## 2D heterostructure Mg(OH)<sub>2</sub>/PbI<sub>2</sub>
r²SCAN+rVV10 results
interfacial binding energy (E<sub>b</sub>): 9.75 meV/Å²
vertical distance between the layers: 2.54 Å
interface dipole barrier: -0.0945 eV

## 2D heterostructure antimonene/PtTe<sub>2</sub>
r²SCAN+rVV10 results
interfacial binding energy (E<sub>b</sub>): 12.79 meV/Å²
vertical distance between the layers: 3.753 Å
interface dipole barrier: -0.09 eV

## 2D heterostructure MoSe<sub>2</sub>/CdPSe<sub>3</sub>
r²SCAN+rVV10 results
interfacial binding energy (E<sub>b</sub>): 14.8 meV/Å²
vertical distance between the layers: 3.55 Å
interface dipole barrier: 0.0333 eV

## MoSTe on PtSTe
r²SCAN+rVV10 results
interfacial binding energy (E<sub>b</sub>): 16.1 meV/Å²
vertical distance between the layers: 3.96 Å
interface dipole barrier: -0.109 eV

## MoO3 on Bi2Se3
r²SCAN+rVV10 results
remark: unreliable, as it has next to no gap
interfacial binding energy (E<sub>b</sub>): 9.20 meV/Å²
vertical distance between the layers: 2.96 Å
interface dipole barrier: 0.577 eV

## Mo0.75W0.25S2 on PtSTe
r²SCAN+rVV10 results
interfacial binding energy (E<sub>b</sub>): 16.2 meV/Å²
vertical distance between the layers: 3.65 Å
interface dipole barrier: 0.131 eV

## 2D heterostructure GeBi<sub>2</sub>Te<sub>4</sub>/WSe<sub>2</sub>
r²SCAN+rVV10 results
interfacial binding energy (E<sub>b</sub>): 15.60 meV/Å²
vertical distance between the layers: 3.593 Å